Calculated properties

HSE06 + spin-orbit coupling run on Zn4O3S (I-42m), p-type transport finished: largest ratio of power factor to scattering time at room temperature = 23 ×10¹⁰ W/(m K² s), largest ratio of power factor to scattering time at 600 K = 60 ×10¹⁰ W/(m K² s), largest ratio of power factor to scattering time at 900 K = 84 ×10¹⁰ W/(m K² s)
r²SCAN+rVV10 run on Mg2P2Se6 (C2/m), at 600 K finished: phononic part of the thermal conductivity = 2.5 W/m-K, monoisotopic lattice thermal conductivity = 2.5 W/m-K, polycrystalline lattice thermal conductivity (100 nm grain size) = 1.8 W/m-K, thermal diffusivity α (lattice only) = 1.5 mm²/s, C_V = 1.67 MJ/(m³ K), heat-capacity-weighted phonon–phonon linewidth in per cent of frequency = 4.2
HSE06 hybrid DFT run on Zn3SSe2 (P3m1) finished: calculated minimum direct energy gap = 2.555 eV, hole conductivity effective mass (directional harmonic mean) = 0.408 m_0
r2SCAN meta-GGA run on Ba3LaTi2O9 (P-3m1) finished: Ti quadrupolar coupling constant C_Q (absolute value) = 8.22 MHz, max. NQR freq. (Ti) = 1.76 MHz